DFT results

Task: estimate the MACE-MPA-0 (machine-learned potential) result for Ba3NiO4 (barium nickel oxide) (space group No. 167).
Answer: unit cell volume (hexagonal axes) 928.5 Å³, number of formula units Z 6 and volume per atom 19.34 Å³

Task: estimate the r2SCAN meta-GGA result for TbTl (space group Cmcm).
Answer: unit cell volume (8 atoms) 227.9 Å³

Q: What does r2SCAN meta-GGA give for the Zr-In-Al compound Zr2InAl (space group No. 139)?
A: The unit cell volume is 164.9 Å³ and the number of formula units Z is 2.

Q: What does DFT (PBEsol) give for LaYMn2Os2P4 (space group No. 21)?
A: The unit cell volume is 308.9 Å³ and the number of formula units Z is 2.

Task: estimate the DFT (PBE) result for chalcopyrite AgInSe2 (space group I-42d).
Answer: unit cell volume (Z = 4) 463.5 Å³ and volume per atom 28.97 Å³

Q: What does r²SCAN+D3(BJ) give for C3S8 (space group No. 2)?
A: The unit cell volume (Z = 2) is 451.0 Å³ and the volume per atom is 20.50 Å³.

Q: What does r²SCAN+rVV10 give for FrGdZnS3 (francium gadolinium zinc sulfide) (space group No. 63)?
A: The unit cell volume (24 atoms) is 667.9 Å³.

Q: What does MACE-MPA-0+D3(BJ) (machine-learned potential) give for CsRbGeBr4 (space group I4mm)?
A: The unit cell volume is 533.4 Å³, the number of atoms in the cell is 14 and the volume per atom is 38.10 Å³.